Computed values

Q: What does DFT-r2SCAN give for HfPd4Pt3 [Immm, orthorhombic]?
A: The modulus of elasticity in shear is 79.2 GPa, the tensile modulus is 211 GPa, the Poisson's ratio is 0.33, the volumetric mass density is 15.9 g/cm3, the bulk modulus B is 210 GPa and the universal anisotropic index is 0.58.

Q: What does DFT-r2SCAN give for Mg2Au5Ga [I4/mmm, tetragonal]?
A: The electric field gradient V_zz at Mg is 0.40 ×10²¹ V/m², the Mg quadrupolar asymmetry parameter η_Q is 0.45, the unsigned quadrupole coupling constant (QCC) of Mg is 1.91 MHz, the highest nuclear quadrupole resonance frequency of magnesium is 0.553 MHz, the electric field gradient V_zz at Ga is 2.85 ×10²¹ V/m² and the Ga quadrupolar asymmetry parameter η_Q is 0.00.

Q: What does DFT-r2SCAN give for Y2Pt3ZnAl4 [P-4m2]?
A: The real relative permittivity (n² − k²) at 633 nm is -11 and the ε″(633 nm) is 12.

Q: What does DFT-r2SCAN give for Ru2HfGa [Fm-3m, cubic]?
A: The d_NN(Ru–Ga) is 2.70 Å and the d_NN(Ru–Hf) is 2.70 Å.